Simulation summary

PBE hop and exchange barriers with kinetic Monte Carlo predicts that Al/Al(100) (T = 320 K, F = 2 ML/s) has an atoms swapped into the seed of 0.0 %.